DFT results

According to r2SCAN meta-GGA, MgSrB2O5 in P2_1/c has a low-frequency dielectric constant of 8.

According to r2SCAN and r2SCAN+rVV10, NiKPS4 in P4_2/mnm has a low-frequency dielectric constant of 6.

At the r2SCAN meta-GGA level, Zn2CdMgO4 in R3m (remark: doubtful) shows a low-frequency dielectric constant of 9.

At the r2SCAN meta-GGA level, NbO5As in Cc shows a low-frequency dielectric constant of 13.

At the r2SCAN meta-GGA level, Pb7Zr3O20 in Cmmm shows a low-frequency dielectric constant of 22.

According to DFT (PBEsol), In2O3 in Pbcn ((001) biaxial strain, ε = +3%) (remark: doubtful) has a low-frequency dielectric constant of 17.

At the r2SCAN meta-GGA level, Ca4AsSeSCl in I-4m2 (+1% [100] uniaxial strain) shows a low-frequency dielectric constant of 12.

At the r2SCAN+D4 level, BeCaSi2N4 in I-4 shows a low-frequency dielectric constant of 20.